First-principles data

DFT-PBEsol gives HfVSi2 (hafnium vanadium silicide) (space group R-3m) a conventional cell volume (hexagonal axes, 12 atoms) of 182.6 Å³.